Calculated properties

Calculations on FrKHfO3 (Cmcm) with DFT-r2SCAN yield an energy above the ground-state hull of 0.0 meV atom⁻¹, a density of 6.67 g cm⁻³ and a formation enthalpy with spin-orbit coupling of -2.695 eV atom⁻¹.
With r²SCAN+rVV10, we obtain for Na2HfTe2S (C2/m) an energy above the ground-state hull of 27 meV atom⁻¹, a cohesive energy of 4.12 eV atom⁻¹, a density of 5.38 g cm⁻³ and a formation enthalpy with spin-orbit coupling of -1.271 eV atom⁻¹.
As measured, Cu6GeWSe8 (cubic) has a density of 6.104 g/cm³ (calculated from X-ray cell). Calculations on Cu6GeWSe8 (P63mc) with DFT-r2SCAN yield an energy above the ground-state hull of 0.0 meV atom⁻¹, a cohesive energy of 3.82 eV atom⁻¹, a density of 6.08 g cm⁻³ and a formation enthalpy with spin-orbit coupling of -0.350 eV atom⁻¹.
Calculations on C6H16ClN (P31c) with r²SCAN+rVV10 yield an energy above the ground-state hull of 76 meV atom⁻¹, a cohesive energy of 4.00 eV atom⁻¹ and a density of 1.15 g cm⁻³.
Measurements on Cs3SrCu2(SCN)7 (tetragonal) find a density of 2.882 g/cm³ (single crystal). With DFT-r2SCAN, we obtain for Cs3SrCu2(SCN)7 (I-42m) an energy above the ground-state hull of 147 meV atom⁻¹, a cohesive energy of 4.77 eV atom⁻¹ and a density of 2.89 g cm⁻³.
In experiments on BeP2 (phase not stated), the density is 2.49 g/cm³. Calculations on BeP2 (C2/c) with DFT-r2SCAN yield an energy above the ground-state hull of 0.0 meV atom⁻¹, a cohesive energy of 3.92 eV atom⁻¹ and a density of 2.49 g cm⁻³.
With r²SCAN+U, we obtain for MnTiTaO6 (P42nm) an energy above the ground-state hull of 15 meV atom⁻¹, a density of 6.41 g cm⁻³ and a formation enthalpy with spin-orbit coupling of -2.893 eV atom⁻¹.
With r²SCAN+rVV10, we obtain for Cs2ZnGeS4 (Fddd) an energy above the ground-state hull of 0.0 meV atom⁻¹, a cohesive energy of 3.57 eV atom⁻¹ and a density of 3.67 g cm⁻³.
Calculations on Cs4NaNp3O12 (I4/mmm) with r²SCAN+U yield an energy above the ground-state hull of 15 meV atom⁻¹ and a density of 6.99 g cm⁻³.
Calculations on Ba8Ni2Rh (C2/m) with r²SCAN+rVV10 yield an energy above the ground-state hull of 96 meV atom⁻¹, a cohesive energy of 3.03 eV atom⁻¹ and a density of 4.29 g cm⁻³.
With r²SCAN+U, we obtain for Be3Mn4Si3O12Se (P-43n) an energy above the ground-state hull of 0.0 meV atom⁻¹ and a density of 3.43 g cm⁻³.
Calculations on RbCaCuF6 (Imma) with DFT-r2SCAN yield an energy above the ground-state hull of 19 meV atom⁻¹, a cohesive energy of 4.20 eV atom⁻¹ and a density of 3.68 g cm⁻³.
Calculations on Tl2PdCr2S6 (C2/m) with DFT-r2SCAN yield an energy above the ground-state hull of 29 meV atom⁻¹, a cohesive energy of 3.68 eV atom⁻¹, a density of 5.58 g cm⁻³ and a formation enthalpy with spin-orbit coupling of -0.659 eV atom⁻¹.
With DFT-r2SCAN, we obtain for Zn2NF (Pna21) an energy above the ground-state hull of 8 meV atom⁻¹, a cohesive energy of 3.16 eV atom⁻¹ and a density of 4.20 g cm⁻³.
Calculations on NaNpWO4(SO4) (C2) with DFT-r2SCAN yield an energy above the ground-state hull of 30 meV atom⁻¹, a cohesive energy of 5.65 eV atom⁻¹, a density of 6.45 g cm⁻³ and a formation enthalpy with spin-orbit coupling of -2.367 eV atom⁻¹.
Calculations on LiAcSiO4 (Pnma) with DFT-r2SCAN yield an energy above the ground-state hull of 27 meV atom⁻¹, a cohesive energy of 6.24 eV atom⁻¹, a density of 5.90 g cm⁻³ and a formation enthalpy with spin-orbit coupling of -3.214 eV atom⁻¹.